Calculated properties

1. CuPS3 in C2/m: r2SCAN ε_inf 6.42, vibrational part of the static dielectric constant 1.89, real part of the refractive index 2.53, birefringence δ 0.340, normal-incidence reflectance below the band gap 0.188, electronic polarizability α_e 16.5 Å³ per formula unit
2. PtAu in Cmmm: r2SCAN volume-normalized absorption cross section of a small nanosphere in water (400–700 nm) 19 μm²/μm³, volume-normalized absorption cross section of a small nanosphere in water (700–1350 nm) 3.3 μm²/μm³
3. NiRuF6 in R-3: MACE-MPA-0 (machine-learned potential) atomic volume 13 Å³/atom
4. NiTaAs in Pnma: r2SCAN formation energy from the elements -0.5 eV/atom
5. IrTh3H4O4 in P4/mbm, (001) face: r2SCAN+rVV10 surface energy γ 0.5 J m-2
6. Ga8TeSe5S2 in P1, Te_Ga^{0} defect (site 6 of 8), 32-atom cell, from the pure elements: PET-OMat-S+D3(BJ) (machine-learned potential) energy of formation 2.5 eV
7. ZrF4 in P21/c, Nb_Zr defect: r2SCAN with HSE06 band edges unpaired-spin count for q = +1 0.00, unpaired-spin count for q = 0 1
8. WTaSSe3 in P-6m2: LDA electronic density of states near the Fermi level (within about 0.4 eV) 0.392 states/eV per atom
9. Bi2LaNaO6 in R3: r2SCAN formation energy from the elements -1.8 eV/atom
10. Al3Pd2U in P6/mmm: PBEsol+SOC (remark: not the ground state) computed band gap 0.0 eV; vs measured: band gap = 0 eV (a metal, no gap)
11. Al2Ca5 in R-3m: r2SCAN volume-normalized absorption cross section of a small nanosphere in water (400–700 nm) 31 μm²/μm³, volume-normalized absorption cross section of a small nanosphere in water (700–1350 nm) 5.9 μm²/μm³
12. InZnAsSe in R3m, +3% biaxial strain in the (0001) plane: PBEsol atomic volume 27 Å³/atom
13. AgNa5I6 in C2/m: r2SCAN+rVV10 mean atoms-in-molecules (AIM) charge on Na 0.86 e, mean atoms-in-molecules (AIM) charge on Ag 0.43 e, mean atoms-in-molecules (AIM) charge on I -0.79 e
14. Cu2SO4 in C2/c: r2SCAN Cu-projected ⟨ω_ph⟩ 138 cm^-1, S-projected ⟨ω_ph⟩ 649 cm^-1, O-projected ⟨ω_ph⟩ 509 cm^-1
15. PbZrO3 in P21/c: r2SCAN principal EFG component V_zz at the Pb site -35.8 ×10²¹ V/m², Pb-site field-gradient asymmetry parameter 0.02, principal EFG component V_zz at the Zr site 5.43 ×10²¹ V/m², Zr-site field-gradient asymmetry parameter 0.99, magnitude of the Zr quadrupole coupling constant 23.1 MHz, highest NQR transition frequency for Zr 6.12 MHz
16. InMn2CrN in P4/mmm: r2SCAN unscreened Drude plasma frequency ħω_p 2.27 eV, energy of the lowest plasmon mode 14.29 eV, −ε_1/ε_2 at 633 nm 0.05, fraction of incident sunlight absorbed by an opaque specimen 48 %, VLT (10 nm film) 28 %, hyperbolic window width 0.00 eV
17. 2-MnP4 in P-1: r2SCAN+rVV10 formation energy from the elements -0.4 eV/atom
18. Sn in Ia-3: PBEsol formation energy from the elements 0.1 eV/atom; vs measured: Sn (gray, Fd-3m): formation enthalpy = -2.1 kJ/mol (298 K, relative to white Sn)
19. Ir3Co3Ta2 in Pmmm: r2SCAN maximum spin moment within an atomic sphere 1.34 Bohr magnetons
20. IrRuSrB2 in I-4m2: r2SCAN mean atoms-in-molecules (AIM) charge on Sr 1.43 e, mean atoms-in-molecules (AIM) charge on Ru -0.31 e, mean atoms-in-molecules (AIM) charge on Ir -0.81 e, mean atoms-in-molecules (AIM) charge on B -0.16 e
21. CuScMg in Cmcm: PBEsol Debye temperature from elastic constants 324.9 K
22. Cs2PbTe2O6 in R-3m: r2SCAN electron band mass 0.75 m_e
23. Bi3PtSr in Pmn21: r2SCAN+rVV10 Sr 4d contribution to N(E_F) in states per eV per Sr atom 0.20, Pt 5d contribution to N(E_F) in states per eV per Pt atom 0.25, Bi 6s contribution to N(E_F) in states per eV per Bi atom 0.047, Bi 6p contribution to N(E_F) in states per eV per Bi atom 0.45
24. hexagonal GaN (11-20) on an InGaN2 (010) [wurtzite (10-10)] substrate: r2SCAN+rVV10 work of separation 1.98 J m-2, shortest distance across the interface 1.54 Å, interface dipole potential -0.27 eV